DFT results

## InSb-IV (Cmcm), -1.2% uniaxial strain along [100]
PET-OMat-S (machine-learned potential) results
min. optical phonon freq. at Γ (imag. as negative): 11.88 1/cm

## monoclinic RbTlIn2Cl4 (P2/m), +1.2% biaxial strain in the (010) plane
r2SCAN meta-GGA results
min. optical phonon freq. at Γ (imag. as negative): -60.44 1/cm
relative permittivity εr (electronic contribution, averaged over directions): 3.790
directionally averaged long-wavelength refractive index: 1.947

## orthorhombic TaNi5 (Cmmm)
r2SCAN meta-GGA results
min. optical phonon freq. at Γ (imag. as negative): 150.5 1/cm

## rock-salt InSe (Fm-3m), +2% uniaxial strain along [001]
PET-OMAD-S (machine-learned potential) results
min. optical phonon freq. at Γ (imag. as negative): 72.17 1/cm